Calculated properties

Q: What does r2SCAN meta-GGA give for LiNdTiO4 [P4/nmm, tetragonal] (300 K)?
A: The 50% thermal conductivity accumulation frequency at 100 nm grain size is 148 cm^-1 and the 90% thermal conductivity accumulation frequency at 100 nm grain size is 410 cm^-1.

Q: What does r2SCAN meta-GGA give for MgMnGa [P2_1/m, monoclinic]?
A: The Mn-3d N(E_F) per eV per Mn atom is 0.42, the Ga-4s N(E_F) per eV per Ga atom is 0.035 and the Ga-4p N(E_F) per eV per Ga atom is 0.23.